Computed values

With DFT (r2SCAN), we obtain for Ba$_3$Ag$_2$Al$_4$ (C2/m) an ε′(633 nm) of 0.86 and a dielectric loss factor ε″ at 633 nm wavelength of 15.
Calculations on Co3Zn5 (Cmmm) with DFT (r2SCAN) yield an avg. Bader charge (Co) of -0.08 e and an avg. Bader charge (Zn) of 0.05 e.
Calculations on SrGa$_2$Te$_2$Se$_2$ (Cccm) (evaluated at temperature T = 300 K) with r²SCAN+rVV10 yield a wavenumber below which modes carry 50% of the heat in a polycrystal with 100 nm grains of 43 cm⁻¹ and a wavenumber below which modes carry 90% of the heat in a polycrystal with 100 nm grains of 115 cm⁻¹.
Calculations on Sr$_2$Au$_4$ZnSn$_3$ (P-4m2) with DFT (r2SCAN) yield a distance between the nearest gold and tin atoms of 2.69 Å, a distance between the nearest gold and zinc atoms of 2.70 Å and a distance between the nearest strontium and tin atoms of 3.53 Å.
With r²SCAN+U+rVV10, we obtain for β-titanium tribromide a highest lattice vibrational frequency of 315 cm⁻¹, a highest long-wavelength LO phonon frequency ω$_{LO}$ of 312 cm⁻¹, a DOS-weighted average phonon frequency ω$_{av}$ of 137 cm⁻¹, a θ$_D$ (from mean phonon frequency) of 262 K, a largest phonon band gap of 0 cm⁻¹ and a zero-point vibrational energy of 25.4 meV per atom.
With DFT (r2SCAN), we obtain for In3Al2Ga2SbAs6 (Cm) a mean atomic volume of 25.9 Å³ per atom.
With DFT (LDA), we obtain for ScZr$_2$ZnN (P4/mmm) an elastic stiffness constant C$_{33}$ of 275.6 GPa, an elastic stiffness constant C$_{44}$ of 83.61 GPa, a Poisson's ratio (Hill) of 0.244, a speed of sound (longitudinal, polycrystalline) of 6.608 km s⁻¹, an aggregate shear-wave velocity V$_S$ of 3.847 km s⁻¹ and a Debye temperature derived from elastic moduli of 500.7 K.
Calculations on Au$_6$In$_2$Ga (P-3m1) with DFT (r2SCAN) yield a hyperbolic bandwidth of 0.00 eV and an average interband ε₂ between 800 and 2500 nm of 37.
With DFT (r2SCAN), we obtain for NbCrMnGa (F-43m) a Nb-4d N(E$_F$) per eV per Nb atom of 0.012, a Cr-3d N(E$_F$) per eV per Cr atom of 0.012, a Mn-3d N(E$_F$) per eV per Mn atom of 0.069, a Ga-4s N(E$_F$) per eV per Ga atom of 0.001 and a Ga-4p N(E$_F$) per eV per Ga atom of 0.002.
With hybrid DFT (HSE06), we obtain for YAg$_2$Ga$_2$ (I4/mmm) (at 5 GPa) a N(E) within ~0.2 eV of E$_F$ of 0.379 states/eV per atom.
With r²SCAN+U, we obtain for rhodochrosite (manganese(II) carbonate) (R-3c) a calculated energy band gap of 4.32 eV.
With r²SCAN shifted to the HSE06 gap, we obtain for half-Heusler YPdSb a refractive index n (λ → ∞) of 3.86, a high-frequency dielectric constant ε$_∞$ of 14.9, a n(589 nm) of 4.39, a direct absorption onset at α = 1 μm⁻¹ of 1.32 eV, a calculated blueshift of the absorption onset from the bandgap of 0.88 eV and a direct absorption onset at α = 10 μm⁻¹ of 1.41 eV.
Calculations on Sr3CaS2O2 (P4/mmm) with DFT (r2SCAN) (remark: doubtful: the cell and its end members may not have kept one structure) yield a mixing enthalpy with respect to Pm-3m Sr$_3$CaO$_4$ and Pm-3m Sr$_3$CaS$_4$ of 284.6 meV per atom.
Calculations on Cu$_2$BiSbS$_2$Cl$_4$ (Amm2) with DFT (LDA) yield an electron band mass of 0.41 m0.
Calculations on Zr6Ti12O (R-3m) with DFT (r2SCAN) yield a calculated energy band gap of 0.00 eV.
Calculations on In$_2$VF$_4$ (Pbam) with r²SCAN+U (remark: may be too low, without LO-TO splitting) yield a highest lattice vibrational frequency of 420 cm⁻¹.
With r²SCAN+rVV10, we obtain for C$_3$H$_5$N$_3$O$_2$ (Pna2$_1$) an effective electron mass in the c direction of 2.9 m0, a conduction-band effective mass along b of 11 m0 and a conduction-band effective mass along a of 34 m0.
With r²SCAN+rVV10 with HSE06 band edges, we obtain for MgS(100) [Fm-3m]/AgBr(100) [Fm-3m] a valence band offset E$_v$(film) − E$_v$(substrate) of -0.757 eV and a conduction band offset E$_c$(film) − E$_c$(substrate) of 1.13 eV.
With DFT (r2SCAN), we obtain for ThCr2Si2-type SrCo$_2$Si$_2$ (I4/mmm) an absorptive part of the interband relative permittivity at 3 eV of 9.9 and an absorptive part of the interband relative permittivity at 5 eV of 6.7.
With DFT-PBEsol, we obtain for MoAl (Pmma) a N(E) within ~0.2 eV of E$_F$ of 0.556 states/eV per atom and a mean magnitude of the group velocity on the Fermi surface of 5.251 10⁵ m/s.
With r²SCAN+U, we obtain for CsEuMnO3 (Cmcm) a mean atomic volume of 19.6 Å³ per atom.
Calculations on Ni2RhPtSi2 (P4mm) with DFT (r2SCAN) yield a Ni 3d orbital occupancy per atom of 8.9, a DOS-weighted average of E − E$_F$ over occupied Ni 3d states of -2.22 eV, a Rh 4d orbital occupancy per atom of 8.5, a DOS-weighted average of E − E$_F$ over occupied Rh 4d states of -2.61 eV, a Pt 5d orbital occupancy per atom of 9.0 and a DOS-weighted average of E − E$_F$ over occupied Pt 5d states of -4.00 eV.
Calculations on YPd$_4$Ga$_6$ (P-6m2) with DFT (r2SCAN) yield a modulus of rigidity (G) of 26.0 GPa, a Young's modulus of 72.8 GPa, a ν of 0.40, a crystallographic density D$_x$ of 8.40 g cm⁻³, a B of 124 GPa and an A^U of 0.50.
Calculations on CrV$_2$Te$_4$ (C2/m) with DFT (r2SCAN) yield a size of the spin moment per chromium atom with spin-orbit interaction included of 3.52 μ_B, a size of the spin moment per vanadium atom with spin-orbit interaction included of 2.24 μ_B, a size of the spin moment per tellurium atom with spin-orbit interaction included of 0.17 μ_B and a net spin magnetisation including spin-orbit coupling of 8.06 μB per formula unit.